| Compound | Space group | System | Theory | Result |
|---|---|---|---|---|
| C7H3ClN2O2 | P-1 | (001)-plane biaxial strain: +0.75% | HSE06+D3 | distance from hydrogen to the furthest atom in its first coordination sphere 1.084 Å; out-of-plane strain normal to (001) -0.503 % |
| C9H7As3 | P-1 | - | r2SCAN+D3(BJ) | distance from hydrogen to the furthest atom in its first coordination sphere 1.089 Å |